DFT results

| crystal | symmetry | theory | result |
|---|---|---|---|
| Pm₆BiO₁₂ | R3̄, no. 148 | r2SCAN | energy above the convex hull 20 meV per atom; density of states at the Fermi level 0.42 per eV per atom; unenhanced Sommerfeld coefficient γ 18.8 mJ/(mol K²); calculated density 7.26 g/cm3; net moment of the non-4f electrons 1 μB per formula unit; E_form (SOC) -3.094 eV atom⁻¹ |
| CrRh₂Ir | Ama2, no. 40 | r2SCAN | energy above the convex hull 25 meV per atom; cohesive energy (E_coh) 5.53 eV atom⁻¹; density of states at the Fermi level 0.92 per eV per atom; unenhanced Sommerfeld coefficient γ 8.72 mJ/(mol K²); calculated density 13.77 g/cm3; E_form (SOC) -0.164 eV atom⁻¹ |